* tetragonal NbTaHfSi3 (space group I4mm): PBEsol unit cell volume 206.4 Å³, number of atoms in the cell 12
* orthorhombic Ga2AuLa (space group Cmcm): r2SCAN+SOC unit cell volume (16 atoms) 333.7 Å³
* tetragonal Ru5Nb3Ti2 (space group P4/mmm): vdW-DF3-opt1 unit cell volume 150.1 Å³, number of formula units Z 1, volume per atom 15.01 Å³
* MgCN2 (space group I-42d): r2SCAN unit cell volume (32 atoms) 441.3 Å³
* tetragonal GaSe (space group I4/mmm): PBEsol unit cell volume (Z = 4) 159.4 Å³, volume per atom 19.92 Å³
* orthorhombic Al2NiCo (space group Cmmm): PBEsol unit cell volume 184.1 Å³, number of atoms in the cell 16
* cubic ZnLa (space group Pm-3m): LDA unit cell volume (Z = 1) 48.27 Å³
* orthorhombic Cu3LiO8 (space group Amm2): PBEsol unit cell volume (Z = 2) 254.1 Å³
* rhombohedral Ag8OF6 (space group R-3): r2SCAN unit cell volume (hexagonal axes) 672.3 Å³, number of atoms in the cell 45
* monoclinic Sn7CrAl16O32 (space group Cm): r2SCAN unit cell volume 1543 Å³, number of formula units Z 2, volume per atom 13.78 Å³
* tetragonal NbBaPO2 (space group P4/mmm): MACE-MPA-0 (machine-learned potential) unit cell volume (Z = 1) 88.14 Å³
* SrLuPt2Ga2 (space group P-3m1): r2SCAN unit cell volume 128.7 Å³, number of formula units Z 1, volume per atom 21.44 Å³